[PBEsol, with the gap widened to HSE06's] cubic CaHfF6: ε∞ (scissor-corrected to the HSE06 gap) = 1.8, static dielectric constant ε0 with a scissor correction to the HSE06 gap = 5.4